Computed values

SrEuAu2P2 (P-3m1)
functional: r2SCAN
energy above hull: 2 meV/atom
cohesive energy: 3.99 eV/atom
states at Fermi level: 0.13 per eV per atom
unenhanced Sommerfeld coefficient: 1.92 mJ/(mol K²)
density: 8.52 g/cm³
formation energy with spin-orbit coupling: -1.071 eV/atom

vanadium nitride V$_8$N (P4$_2$/mnm)
functional: r2SCAN
energy above hull: 0.0 meV/atom
cohesive energy: 5.07 eV/atom
states at Fermi level: 0.95 per eV per atom
unenhanced Sommerfeld coefficient: 20.25 mJ/(mol K²)
density: 6.28 g/cm³

nickel selenide NiSe (P4$_2$/mnm)
functional: r2SCAN
energy above hull: 60 meV/atom
cohesive energy: 3.88 eV/atom
states at Fermi level: 0.69 per eV per atom
unenhanced Sommerfeld coefficient: 3.26 mJ/(mol K²)
density: 6.10 g/cm³
experiment: NiSe (mäkinenite (γ), R3m): density = 7.22 g/cm³ (calculated from X-ray cell); NiSe (phase not stated): cohesive energy = 728 kJ/mol, or 3.77 eV per atom (heats of formation)

scandium silver germanide Sc$_2$AgGe$_2$ (P4/mbm)
functional: r2SCAN
energy above hull: 41 meV/atom
cohesive energy: 4.41 eV/atom
states at Fermi level: 0.51 per eV per atom
unenhanced Sommerfeld coefficient: 6.00 mJ/(mol K²)
density: 6.09 g/cm³

HfZr$_2$Rh$_2$CuAl$_3$ (Amm2)
functional: r2SCAN
energy above hull: 9 meV/atom
cohesive energy: 5.58 eV/atom
states at Fermi level: 0.28 per eV per atom
unenhanced Sommerfeld coefficient: 5.94 mJ/(mol K²)
density: 7.80 g/cm³
formation energy with spin-orbit coupling: -0.770 eV/atom

scandium gold tin nitride Sc$_4$AuSnN (Cmcm)
functional: r2SCAN
energy above hull: 85 meV/atom
cohesive energy: 5.04 eV/atom
states at Fermi level: 0.55 per eV per atom
unenhanced Sommerfeld coefficient: 9.10 mJ/(mol K²)
density: 6.19 g/cm³
formation energy with spin-orbit coupling: -1.115 eV/atom

LaC (C2/m)
functional: r2SCAN
energy above hull: 41 meV/atom
cohesive energy: 6.02 eV/atom
states at Fermi level: 0.43 per eV per atom
unenhanced Sommerfeld coefficient: 2.00 mJ/(mol K²)
density: 6.19 g/cm³

Sr-Fe-Ir compound Sr$_2$FeIr (R3m)
functional: r2SCAN+rVV10
energy above hull: 67 meV/atom
cohesive energy: 4.21 eV/atom
states at Fermi level: 0.56 per eV per atom
unenhanced Sommerfeld coefficient: 5.32 mJ/(mol K²)
density: 5.63 g/cm³
formation energy with spin-orbit coupling: -0.093 eV/atom

La-Mg-Zn-Ga compound La$_2$MgZn$_4$Ga$_3$ (P$\bar{4}$m2)
functional: r2SCAN
energy above hull: 8 meV/atom
cohesive energy: 2.92 eV/atom
states at Fermi level: 0.33 per eV per atom
unenhanced Sommerfeld coefficient: 7.8 mJ/(mol K²)
density: 6.37 g/cm³

Sc-Ti-Rh compound ScTi$_2$Rh$_3$ (P4/mmm)
functional: r2SCAN
energy above hull: 21 meV/atom
cohesive energy: 5.83 eV/atom
states at Fermi level: 0.85 per eV per atom
unenhanced Sommerfeld coefficient: 12.00 mJ/(mol K²)
density: 8.07 g/cm³

Ba-Zn-In compound Ba$_3$Zn$_2$In$_2$ (C2/m)
functional: r2SCAN
energy above hull: 59 meV/atom
cohesive energy: 2.35 eV/atom
states at Fermi level: 0.54 per eV per atom
unenhanced Sommerfeld coefficient: 8.96 mJ/(mol K²)
density: 5.19 g/cm³

La$_4$Bi$_2$SbAs (P2/m)
functional: r2SCAN+rVV10
energy above hull: 23 meV/atom
cohesive energy: 4.95 eV/atom
states at Fermi level: 0.07 per eV per atom
unenhanced Sommerfeld coefficient: 1.36 mJ/(mol K²)
density: 7.11 g/cm³
formation energy with spin-orbit coupling: -1.469 eV/atom

europium yttrium sulfide EuY$_4$S$_5$ (R$\bar{3}$m)
functional: r2SCAN
energy above hull: 0.0 meV/atom
cohesive energy: 5.65 eV/atom
states at Fermi level: 0.40 per eV per atom
unenhanced Sommerfeld coefficient: 9.5 mJ/(mol K²)
density: 5.10 g/cm³

BaCeI4 (C2/c)
functional: r2SCAN+U
energy above hull: 0.0 meV/atom
states at Fermi level: 0.53 per eV per atom
unenhanced Sommerfeld coefficient: 7.50 mJ/(mol K²)
density: 5.13 g/cm³
states at Fermi level with spin-orbit coupling: 0.51 per eV per atom

yttrium cobalt zinc germanide YCo$_2$ZnGe$_2$ (P$\bar{3}$m1)
functional: r2SCAN
energy above hull: 61 meV/atom
cohesive energy: 4.21 eV/atom
states at Fermi level: 0.51 per eV per atom
unenhanced Sommerfeld coefficient: 7.14 mJ/(mol K²)
density: 7.44 g/cm³

iron nickel boride Fe$_2$NiB$_2$ (P4/mbm)
functional: r2SCAN
energy above hull: 40 meV/atom
cohesive energy: 5.50 eV/atom
states at Fermi level: 0.45 per eV per atom
unenhanced Sommerfeld coefficient: 5.25 mJ/(mol K²)
density: 7.41 g/cm³

Rh-Al compound Rh$_4$Al (I4/m)
functional: r2SCAN
energy above hull: 58 meV/atom
cohesive energy: 5.48 eV/atom
states at Fermi level: 1.08 per eV per atom
unenhanced Sommerfeld coefficient: 12.70 mJ/(mol K²)
density: 10.64 g/cm³

titanium tantalum antimonide TiTaSb (I4/mmm)
functional: r2SCAN
energy above hull: 5 meV/atom
cohesive energy: 5.46 eV/atom
states at Fermi level: 0.54 per eV per atom
unenhanced Sommerfeld coefficient: 3.81 mJ/(mol K²)
density: 9.93 g/cm³
formation energy with spin-orbit coupling: -0.395 eV/atom

Sr-Ag-In compound Sr$_6$Ag$_2$In (Immm)
functional: r2SCAN
energy above hull: 27 meV/atom
cohesive energy: 2.36 eV/atom
states at Fermi level: 0.69 per eV per atom
unenhanced Sommerfeld coefficient: 14.58 mJ/(mol K²)
density: 4.11 g/cm³

calcium iron phosphide CaFe$_2$P$_2$ (I4/mmm)
functional: r2SCAN
energy above hull: 0.0 meV/atom
cohesive energy: 4.39 eV/atom
states at Fermi level: 0.11 per eV per atom
unenhanced Sommerfeld coefficient: 1.35 mJ/(mol K²)
density: 4.42 g/cm³

CaAu2Zn4 (P42/mnm)
functional: r2SCAN
energy above hull: 0.0 meV/atom
cohesive energy: 2.56 eV/atom
states at Fermi level: 0.30 per eV per atom
unenhanced Sommerfeld coefficient: 4.97 mJ/(mol K²)
density: 9.27 g/cm³
formation energy with spin-orbit coupling: -0.452 eV/atom

BaRh2IrGa4 (R-3m)
functional: r2SCAN
energy above hull: 94 meV/atom
cohesive energy: 4.52 eV/atom
states at Fermi level: 0.41 per eV per atom
unenhanced Sommerfeld coefficient: 7.84 mJ/(mol K²)
density: 8.98 g/cm³
formation energy with spin-orbit coupling: -0.588 eV/atom

Hf-Nb-Ir compound Hf$_4$NbIr$_3$ (I4/mmm)
functional: r2SCAN
energy above hull: 40 meV/atom
cohesive energy: 7.46 eV/atom
states at Fermi level: 0.42 per eV per atom
unenhanced Sommerfeld coefficient: 7.84 mJ/(mol K²)
density: 16.27 g/cm³
formation energy with spin-orbit coupling: -0.805 eV/atom

barium lanthanum manganese nitride BaLa$_2$MnN$_4$ (Cmcm)
functional: r2SCAN
energy above hull: 52 meV/atom
cohesive energy: 5.16 eV/atom
states at Fermi level: 0.12 per eV per atom
unenhanced Sommerfeld coefficient: 2.24 mJ/(mol K²)
density: 6.16 g/cm³